Calculated properties

## tetragonal Li₂ScAl [I4/mmm]
DFT-r2SCAN results
magnetic moment: 0.43 μB/formula unit

## monoclinic CuNi₃MnO₅ [Cm]
r²SCAN+U results
magnetic moment: 0.00 μB/formula unit